r²SCAN predicts that YTiNbO6 [P-31c] has an energy above the ground-state hull of 48 meV per atom, a cohesive energy Ec of 6.96 eV atom⁻¹ and a density ρ of 4.84 g/cm^3.
r²SCAN predicts that Tl2GeBr2F2 [I4/mmm] has an energy above the ground-state hull of 129 meV per atom, a cohesive energy Ec of 3.17 eV atom⁻¹, a density ρ of 6.58 g/cm^3 and a formation energy per atom including spin-orbit coupling of -1.336 eV atom⁻¹.
r2SCAN+rVV10 predicts that C6H8Mn3O10P2 [P21/c] has an energy above the ground-state hull of 125 meV per atom, a cohesive energy Ec of 5.02 eV atom⁻¹ and a density ρ of 2.31 g/cm^3.
r2SCAN+rVV10 predicts that ordered K0.5Li0.5NH2 [Pnma] has an energy above the ground-state hull of 0.0 meV per atom, a cohesive energy Ec of 3.23 eV atom⁻¹ and a density ρ of 1.72 g/cm^3.
r²SCAN gives PaTlK2F8 [I-4m2] an energy above the ground-state hull of 6 meV per atom, a cohesive energy Ec of 4.89 eV atom⁻¹, a density ρ of 5.13 g/cm^3 and a formation energy per atom including spin-orbit coupling of -3.448 eV atom⁻¹.
r2SCAN+rVV10 predicts that C7H8KNO3 [P21/c] has an energy above the ground-state hull of 109 meV per atom, a cohesive energy Ec of 4.88 eV atom⁻¹ and a density ρ of 1.63 g/cm^3.
r²SCAN predicts that RuCa2SbO6 [P21/c] has an energy above the ground-state hull of 62 meV per atom, a cohesive energy Ec of 5.18 eV atom⁻¹, a density ρ of 5.60 g/cm^3 and a formation energy per atom including spin-orbit coupling of -2.172 eV atom⁻¹.
r²SCAN gives olivine-type Cd2GeO4 [Pnma] an energy above the ground-state hull of 0.0 meV per atom, a cohesive energy Ec of 4.05 eV atom⁻¹ and a density ρ of 6.24 g/cm^3. In the lab, Cd2GeO4 (Pnma) shows a density of 6.4 g/cm³ (olivine, direct density measurement).
r2SCAN+rVV10 gives WOBr4 [I4/m] an energy above the ground-state hull of 6 meV per atom, a cohesive energy Ec of 3.85 eV atom⁻¹, a density ρ of 5.54 g/cm^3 and a formation energy per atom including spin-orbit coupling of -0.982 eV atom⁻¹. Experimentally, WOBr4 (I4) has a formation enthalpy of -130.1 kcal/mol (298 K).
r²SCAN gives PtLiK3O4 [C2/c] an energy above the ground-state hull of 0.0 meV per atom, a cohesive energy Ec of 3.75 eV atom⁻¹, a density ρ of 4.37 g/cm^3 and a formation energy per atom including spin-orbit coupling of -1.406 eV atom⁻¹.
r2SCAN+U predicts that Eu2Cu(SO4)2(OH)4 [P21/c] has an energy above the ground-state hull of 0.0 meV per atom and a density ρ of 4.49 g/cm^3.
r²SCAN predicts that Bi2SrB4O10 [P-1] has an energy above the ground-state hull of 0.0 meV per atom, a cohesive energy Ec of 5.89 eV atom⁻¹, a density ρ of 5.61 g/cm^3 and a formation energy per atom including spin-orbit coupling of -2.330 eV atom⁻¹.
r2SCAN+rVV10 predicts that As5Te7At [Cm] has an energy above the ground-state hull of 13 meV per atom, a density ρ of 6.22 g/cm^3 and a formation energy per atom including spin-orbit coupling of -0.001 eV atom⁻¹.
r²SCAN gives Y2ScN3 [P-3m1] an energy above the ground-state hull of 51 meV per atom, a cohesive energy Ec of 6.42 eV atom⁻¹ and a density ρ of 5.41 g/cm^3.
r²SCAN predicts that Bi4Ni3Hf3 [I-43d] has an energy above the ground-state hull of 110 meV per atom, a cohesive energy Ec of 4.46 eV atom⁻¹, a density ρ of 12.91 g/cm^3 and a formation energy per atom including spin-orbit coupling of -0.193 eV atom⁻¹.
r2SCAN+rVV10 gives HgCdSe2 [Pmn21] an energy above the ground-state hull of 16 meV per atom, a cohesive energy Ec of 2.34 eV atom⁻¹, a density ρ of 6.81 g/cm^3 and a formation energy per atom including spin-orbit coupling of -0.479 eV atom⁻¹.
r²SCAN predicts that Ta2BaTl2O7 [I4/mmm] has an energy above the ground-state hull of 0.0 meV per atom, a cohesive energy Ec of 6.14 eV atom⁻¹, a density ρ of 9.09 g/cm^3 and a formation energy per atom including spin-orbit coupling of -2.606 eV atom⁻¹.
r2SCAN+rVV10 predicts that C7H5MnNO5 [P21/c] has an energy above the ground-state hull of 178 meV per atom, a cohesive energy Ec of 5.31 eV atom⁻¹ and a density ρ of 2.14 g/cm^3.
r²SCAN gives TlLi4F7 [F-43m] an energy above the ground-state hull of 34 meV per atom, a cohesive energy Ec of 3.98 eV atom⁻¹, a density ρ of 3.80 g/cm^3 and a formation energy per atom including spin-orbit coupling of -2.754 eV atom⁻¹.
r²SCAN gives UPdSrO6 [P-31c] an energy above the ground-state hull of 60 meV per atom, a cohesive energy Ec of 5.55 eV atom⁻¹, a density ρ of 6.46 g/cm^3 and a formation energy per atom including spin-orbit coupling of -2.423 eV atom⁻¹.
r²SCAN predicts that Ti6ScBi7O24 [P1] has an energy above the ground-state hull of 7 meV per atom, a cohesive energy Ec of 5.51 eV atom⁻¹, a density ρ of 7.50 g/cm^3 and a formation energy per atom including spin-orbit coupling of -2.358 eV atom⁻¹.
r2SCAN+rVV10 gives ZnSeO3 [C2/m] an energy above the ground-state hull of 52 meV per atom, a cohesive energy Ec of 3.77 eV atom⁻¹ and a density ρ of 4.71 g/cm^3. In experiments on ZnSeO3 (α), the density is 3.94 g/cm³.
r²SCAN gives NaSb3O4Cl2 [Amm2] an energy above the ground-state hull of 28 meV per atom, a cohesive energy Ec of 3.76 eV atom⁻¹, a density ρ of 5.10 g/cm^3 and a formation energy per atom including spin-orbit coupling of -1.480 eV atom⁻¹.
r2SCAN+rVV10 predicts that RbTlGa2I4 [P2/m] has an energy above the ground-state hull of 126 meV per atom, a cohesive energy Ec of 2.60 eV atom⁻¹, a density ρ of 4.89 g/cm^3 and a formation energy per atom including spin-orbit coupling of -0.689 eV atom⁻¹.